First-principles data

DFT (PBEsol) run on Ga2Al3InN6 (space group P1) finished: volume of the unit cell = 138.2 Å³, number of atoms in the cell = 12
r2SCAN meta-GGA run on Ga3Ni5B2 (space group P4/mbm) finished: volume of the unit cell (20 atoms) = 210.2 Å³, volume per atom = 10.51 Å³
vdW-DF2 run on ZnHg6S2Se5 (space group R3m) finished: volume of the unit cell (hexagonal axes) = 1327 Å³, number of formula units Z = 3
DFT (PBEsol) run on YSc2In2N5 (space group C2/m) finished: volume of the unit cell (40 atoms) = 494.8 Å³
r2SCAN meta-GGA run on YZrB4 (space group P6/mmm) finished: volume of the unit cell = 66.84 Å³, number of atoms in the cell = 6
PBE+D3(BJ) run on GaTlSeTe (space group P-3m1) finished: volume of the unit cell = 238.1 Å³, number of formula units Z = 2
DFT (PBEsol) run on PtMnFe2B4 (space group Pm) finished: volume of the unit cell (8 atoms) = 68.23 Å³, volume per atom = 8.528 Å³
BEEF-vdW run on Hg2Ca3AsP3 (space group Cm) finished: volume of the unit cell (18 atoms) = 426.6 Å³
r2SCAN meta-GGA run on Ga2In7 (space group P-31m) finished: volume of the unit cell (9 atoms) = 232.9 Å³
r2SCAN meta-GGA run on Mo2CrK3O6 (space group C2/m) (remark: not the ground state; doubtful: the cell isn't fully relaxed) finished: volume of the unit cell (Z = 2) = 303.0 Å³
rVV10 run on Nb3SeS8 (space group C2/m) finished: volume of the unit cell = 494.8 Å³, number of formula units Z = 2
DFT (PBEsol) run on Cu5Ir3Ti8 (space group P4mm) finished: volume of the unit cell (Z = 1) = 227.3 Å³